Crystal; Symmetry; Theory; Result
W3SiGe5; C2; DFT-r2SCAN; unit cell volume (18 atoms) 265.9 Å³
Ag2Tl; Cmcm; DFT-r2SCAN; "unit cell volume 247.3 Å³; number of atoms in the cell 12"
PtY6Br10; P-1; r2SCAN+rVV10; "unit cell volume 526.0 Å³; number of formula units Z 1"
Al2Cu3AgIr2; R3m; PET-MAD-S 1.6 (machine-learned potential); "unit cell volume (hexagonal axes) 318.7 Å³; number of formula units Z 3"